the study of adsorption in BEEF-vdW (on RPBE's structures) run on L10 MnPt, (101) facet finished: BEEF-vdW error estimate for E_ads(O) = 0.22 eV, BEEF-vdW error estimate for E_ads(N) = 0.29 eV, σ_BEEF-vdW(ΔE_ads(N) − ΔE_ads(O)) = 0.21 eV